{"compound": "HfTa", "space_group": "Cmmm", "method": "DFT (r2SCAN)", "unit cell volume [Å³]": 79.20, "number of formula units Z": 2}
{"compound": "HfPt2Cu", "space_group": "P4/mmm", "method": "DFT (r2SCAN)", "unit cell volume [Å³]": 63.08, "number of atoms in the cell": 4, "volume per atom [Å³]": 15.77}
{"compound": "HgMg₂S₂Se", "space_group": "No. 160", "method": "DFT-PBEsol", "unit cell volume (hexagonal axes, Z = 3) [Å³]": 442.9}
{"compound": "HgZnSe₂", "space_group": "No. 156", "method": "DFT-PBEsol", "unit cell volume (4 atoms) [Å³]": 102.3}